Calculated properties

Task: estimate the r²SCAN result for BiPO4 (bismuth(III) phosphate) (Cmcm, orthorhombic).
Answer: lowest ω_opt(Γ) (< 0 if imaginary) -39.49 cm-1, mean high-frequency relative permittivity 3.931 and static refractive index n(0) averaged over directions 1.983

Q: What does HSE give for Zr2TiNi (P4mm)?
A: The calculated E_g is 0.00 eV.